- Hg2SiGeP4 (I-4): WC conventional cell volume (16 atoms) 346.7 Å³
- K2TlF3 (I4/mmm): r2SCAN+rVV10 unit cell volume 232.6 Å³, number of atoms in the cell 12
- trigonal ordered ZnS0.5Te0.5 (P3m1, No. 156): vdW-DF-C09 unit cell volume (4 atoms) 93.93 Å³, volume per atom 23.48 Å³
- rhombohedral InCo4Fe2Ge (R-3m, No. 166): SevenNet-0 (machine-learned potential) unit cell volume (hexagonal axes, Z = 3) 299.4 Å³, volume per atom 12.47 Å³
- trigonal Ti2Si3C5 (P3m1, No. 156): PET-OMat-S (machine-learned potential) unit cell volume 115.9 Å³, number of atoms in the cell 10
- monoclinic BiSbTe3 (C2/m, No. 12): PBEsol (remark: doubtful: it relaxed to a cell whose proportions differ from the given one's by over 8%) cell volume (20 atoms) 644.9 Å³
- monoclinic Bi3SbSe3 (P21/m, No. 11): r2SCAN+rVV10 cell volume (Z = 2) 447.9 Å³, volume per atom 31.99 Å³
- monoclinic NiLiF4 (P21/c, No. 14): r2SCAN+U conventional cell volume (Z = 2) 121.4 Å³
- rhombohedral HfZnO3 (R3c, No. 161): SevenNet-l3i5 (machine-learned potential) unit cell volume (hexagonal axes) 356.6 Å³, number of formula units Z 6
- SrCaYAgSe4 (P2/m): MS0 cell volume 212.9 Å³, number of formula units Z 1
- orthorhombic Rh5CoMoGe (Pmmm, No. 47): PET-OMat-S (machine-learned potential) volume of the unit cell (8 atoms) 110.5 Å³
- monoclinic Mg2S3O (P21, No. 4): r2SCAN unit cell volume 197.0 Å³, number of atoms in the cell 12
- trigonal Bi2Zn2Ca (P-3m1, No. 164): PBEsol volume of the unit cell 133.5 Å³, number of formula units Z 1
- rhombohedral BiTlS2 (R-3m, No. 166): PET-OMAD-S (machine-learned potential) cell volume V (hexagonal axes, 12 atoms) 312.6 Å³, volume per atom 26.05 Å³
- monoclinic In2SbSe (C2/m, No. 12): HSE06 unit-cell volume 210.8 Å³, number of formula units Z 2
- R8 Ge (R-3): Tersoff (force field) (remark: doubtful: this method may have relaxed the cell to another structure than the given one) volume of the conventional unit cell (hexagonal axes) 503.6 Å³, number of atoms in the cell 24, volume per atom 20.98 Å³
- α-cristobalite SiO2: r2SCAN+rVV10 cell volume V (12 atoms) 161.9 Å³
- orthorhombic ordered Mo0.75W0.25Te2 (Imm2, No. 44): r2SCAN+rVV10 cell volume (24 atoms) 619.1 Å³
- orthorhombic WSi2 (Pnma, No. 62): r2SCAN unit cell volume (Z = 4) 169.5 Å³
- monoclinic Ga6InCd2Zn3Sr3 (C2, No. 5): PBEsol unit cell volume 636.6 Å³, number of formula units Z 2
- tetragonal ordered Ge0.75Si0.25O2 (P-4, No. 81): r2SCAN unit cell volume (12 atoms) 187.3 Å³
- monoclinic SnNiAg2 (Pm, No. 6): PET-OMat-S (machine-learned potential) unit cell volume 138.2 Å³, number of atoms in the cell 8, volume per atom 17.28 Å³
- cubic W7Ge (Pm-3, No. 200): MACE-MPA-0 (machine-learned potential) cell volume 126.2 Å³, number of formula units Z 1
- PrPd2In (P63/mmc): r2SCAN+rVV10 unit cell volume (8 atoms) 169.9 Å³, volume per atom 21.24 Å³